DFT results

1. Bi5Zr2O12 (C2/m): r2SCAN electric field gradient V_zz at Zr 6.63 ×10²¹ V/m², electric field gradient asymmetry η at the zirconium nucleus 0.32, size of the Zr NMR quadrupolar coupling C_Q 28.2 MHz, highest NQR transition frequency for Zr 8.30 MHz
2. RbLuFeS3 (No. 11): r2SCAN+rVV10 electric field gradient V_zz at Rb -3.87 ×10²¹ V/m², electric field gradient asymmetry η at the rubidium nucleus 0.56, size of the Rb NMR quadrupolar coupling C_Q 12.5 MHz, highest NQR transition frequency for Rb 6.56 MHz, electric field gradient V_zz at Lu 7.27 ×10²¹ V/m², electric field gradient asymmetry η at the lutetium nucleus 0.31
3. NASICON-type NaTi2(PO4)3: r2SCAN electric field gradient V_zz at Na -1.07 ×10²¹ V/m², electric field gradient asymmetry η at the sodium nucleus 0.00, size of the Na NMR quadrupolar coupling C_Q 2.69 MHz, highest NQR transition frequency for Na 1.35 MHz, electric field gradient V_zz at Ti -0.006 ×10²¹ V/m², electric field gradient asymmetry η at the titanium nucleus 0.00
4. AgAuIn2S4 (I-42m): r2SCAN+rVV10 electric field gradient V_zz at Ag -3.75 ×10²¹ V/m², electric field gradient asymmetry η at the silver nucleus 0.00, electric field gradient V_zz at In 2.23 ×10²¹ V/m², electric field gradient asymmetry η at the indium nucleus 0.00, size of the In NMR quadrupolar coupling C_Q 41.7 MHz, highest NQR transition frequency for In 6.95 MHz